DFT results

With DFT (PBEsol), we obtain for half-Heusler TiPtGe (F-43m) (+1.5% uniaxial strain along [110]) an E(ε) − E(0) of 2.192 meV per atom and an applied uniaxial stress (σ > 0 for tension) of 2.743 GPa.
Calculations on Ir$_5$Sc$_4$Y (P4/mmm) (+2.4% equibiaxial strain in (001)) with PET-OMat-S (machine-learned potential) yield an E(ε) − E(0) of 11.14 meV per atom and an average in-plane stress (tensile positive) of 4.175 GPa.